* La2YSi6N11 (space group P4bm): derived from first-order quasi-harmonic phonons in HSE06 (with r2SCAN's k-mesh correction) adiabatic-to-isothermal elastic relaxation strength at room temperature with the HSE06 hybrid functional 2.18 parts per thousand
* α-HgI2 (space group P42/nmc), (113) surface, ending in I over Hg: r2SCAN+rVV10 shift of the outer I atoms toward the vacuum, relative to the slab midplane 0.35 Å
* intermetallic La2PtAl3 (space group R-3m, rhombohedral): DFT-LDA mean density of states in a window of roughly ±0.2 eV centred on EF 0.567 states/eV per atom
* zirconium tungsten carbide Zr3W3C5 (space group Cm, monoclinic): vdW-DF-cx mean density of states in a window of roughly ±0.4 eV centred on EF 0.378 states/eV per atom
* intermetallic La6GaSn (space group P4/mmm, tetragonal): DFT (r2SCAN) mean La Bader volume 28.8 Å³, mean Ga Bader volume 35.7 Å³, mean Sn Bader volume 41.3 Å³
* Cu2HgGeTe2S2 (space group Fmm2, orthorhombic): r2SCAN + SOC (remark: The undoped crystal's own electrons and holes change the coefficient by 10 μV/K or more up to 10²⁰ per cm³ at 300 K, up to 10²⁰ at 600 K and up to 10²¹ at 900 K, and the second set's often at heavier doping and lower temperature too. Those values, of which some even have their sign reversed, hang on the overlap, and on giving electrons and holes the same relaxation time. r2SCAN can close a real gap. HSE06 gives these bands a gap of 0.40 eV) σaa/τ at zero doping and T = 300 K 2.7 ×10¹⁸ per Ω m s, σaa/τ at zero doping and T = 600 K 5.7 ×10¹⁸ per Ω m s, σaa/τ at zero doping and T = 900 K 10 ×10¹⁸ per Ω m s, undoped electrical conductivity over relaxation time along the b axis at room temperature 3.1 ×10¹⁸ per Ω m s, undoped electrical conductivity over relaxation time along the b axis at 600 K 5.2 ×10¹⁸ per Ω m s, undoped electrical conductivity over relaxation time along the b axis at 900 K 8.1 ×10¹⁸ per Ω m s
* C (space group Fd-3m): DD-r2SCANH calculated minimum direct band gap 7.241 eV; vs measured: smallest direct gap = 7.5 eV (diamond, approximate)
* film of cubic CoSi(100) on trigonal CaCd2P2(0001): r2SCAN+rVV10 (remark: this method failed a lab check: work of separation) work of separation 1.39 J/m^2
* P3121 GeO2(10-11) on Ia-3 In2O3(100): r2SCAN+rVV10 shortest interatomic distance across the interface 1.70 Å
* tetragonal TmAgTe2: r2SCAN+rVV10 and r2SCAN (remark: signs depend on the cell's orientation) piezo coefficient d14 -3.4 pC/N, piezo coefficient d36 -13.2 pC/N
* Rb2NaCoH6 (space group P-3m1), +3.6% shear strain between [0001] and [1-100]: DD-r2SCANH calculated minimum direct band gap 6.433 eV, median of the optical transition energies 12.07 eV
* intermetallic Ti2IrPt (space group P4/mmm, tetragonal): DFT (r2SCAN) Fermi-level DOS including spin-orbit effects 0.76 per eV per atom, spin-orbit-corrected cohesive energy E_coh 6.15 eV atom⁻¹
* intermetallic Mg2Zn3Ga2 (space group C2/m, monoclinic): DFT (r2SCAN) width of the hyperbolic frequency range 0.00 eV, interband ε2 averaged over 800–2500 nm 47
* B1 LiF: BLYP elastic stiffness constant C33 102 GPa, elastic stiffness constant C44 60.7 GPa, elastic stiffness constant C66 60.7 GPa; vs measured: C44 = 63.7 GPa (B1, single crystal, 298 K, adiabatic)
* CaGeO3 perovskite (space group Pnma), (011) surface: DFT (r2SCAN) specific surface energy 1.23 J/m^2
* AgH3F4 (space group R-3c): DFT (r2SCAN) in-plane electron effective mass m*ab 0.57 m_0, electron effective mass along [001] 0.59 m_0
* intermetallic Ba3Zn2Al4 (space group P-6m2, hexagonal): DFT (r2SCAN) partial DOS of Ba 5d states at EF per eV and Ba atom 0.58, partial DOS of Zn 3d states at EF per eV and Zn atom 0.009, partial DOS of Al 3p states at EF per eV and Al atom 0.53
* Rb4Pa3PuS12 (space group Im-3m): r2SCAN+rVV10 E_f -1.70 eV atom⁻¹
* Sb2Se3 (space group R-3c): HSE06 + SOC σaa/τ at zero doping and T = 300 K 0.011 ×10¹⁸ per Ω m s, σaa/τ at zero doping and T = 600 K 0.57 ×10¹⁸ per Ω m s, σaa/τ at zero doping and T = 900 K 2.6 ×10¹⁸ per Ω m s, σc/τ (undoped, 300 K) 0.0060 ×10¹⁸ per Ω m s, σc/τ (undoped, 600 K) 0.31 ×10¹⁸ per Ω m s, σc/τ (undoped, 900 K) 1.5 ×10¹⁸ per Ω m s
* GeSi3 (space group P-4m2, tetragonal): GLLB-SC calculated bandgap 0.66 eV
* HfAu6In (space group C2/m), neutral Au vacancy (next to 8 Au, 1 Hf and 3 In), 32-atom cell: DFT (PBEsol) mean density of states in a window of roughly ±0.4 eV centred on EF 0.274 states/eV per atom
* intermetallic Zr4PtCu (space group Cmmm, orthorhombic): DFT (r2SCAN) imaginary part of the interband dielectric function at 3 eV 11, imaginary part of the interband dielectric function at 5 eV 10
* Ni2MnRhO6 (space group R3): hybrid DFT (HSE06) magnitude of the largest Mn magnetic moment within atomic spheres 2.82 μ_B, magnitude of the largest Ni magnetic moment within atomic spheres 1.65 μ_B, magnitude of the largest Rh magnetic moment within atomic spheres 0.49 μ_B
* CsSbTeO6 (space group Imma, orthorhombic): DFT (r2SCAN) max. principal κL (300 K, BTE, r2SCAN) 6.56 W/(m K)
* intermetallic FeRh3Al4 (space group P4/mmm, tetragonal): DFT (r2SCAN) shear modulus of elasticity 111 GPa, elastic modulus (E) 279 GPa, Poisson's ratio σ 0.25, theoretical density 7.58 g cm⁻³, bulk modulus (K) 189 GPa, universal anisotropic index 0.07
* CsSnI3 (space group P4/mbm): r2SCAN+rVV10 (remark: has imaginary modes) lowest phonon frequency ω_min (imaginary shown as negative) -14 cm^-1, maximum phonon frequency 140 cm^-1, frequency of the uppermost LO branch as q → 0 134 cm^-1
* SrPb2O2Se (space group P21/m, monoclinic), for T = 600 K: DFT (r2SCAN) grain-interior phonon thermal conductivity parallel to a at 100 nm grain size 0.40 W/(m K), intragrain lattice thermal conductivity along b for a grain size of 100 nm 1.1 W/(m K), lattice thermal conductivity κL of an individual 100 nm crystallite along the c axis 0.47 W/(m K)
* TaNb2Se4S2 (space group Cm, monoclinic): r2SCAN+rVV10 centroid of the occupied S 3p PDOS (EF = 0) -3.38 eV
* As4Se3Te3 (space group Cm): PBEsol+D3(BJ) (remark: doubtful: the gap is so narrow that the bands may be inverted) hole conductivity effective mass (directional harmonic mean) 0.296 m_0
* film of cubic GaSb(110) on cubic PbS(100): r2SCAN+rVV10 work of separation 0.480 J/m^2, shortest interatomic distance across the interface 2.40 Å
* aluminum telluride AlTe (space group R-3m, rhombohedral): r2SCAN+D3(BJ) lattice parameter along the a axis 4.091 Å, lattice parameter c 25.93 Å, theoretical density 4.097 g cm⁻³, nearest-neighbor distance averaged over all atoms 2.607 Å, shortest Al–neighbor distance in the first coordination shell 2.541 Å, maximum first-shell Al–neighbour separation r_max 2.674 Å
* potassium tungsten sulfide K3WS4 (space group I-43m, cubic), (001) face, 7.6 Å slab: WC (remark: doubtful: it includes the strain energy of another functional's geometry) specific surface energy 0.25 J/m^2